Computed values

| Formula | Symmetry | Functional | Atomic volume [Å³ per atom] |
|---|---|---|---|
| Y-Zn-Ga compound YZn2Ga2 | I4/mmm | DFT-LDA | 16.9 |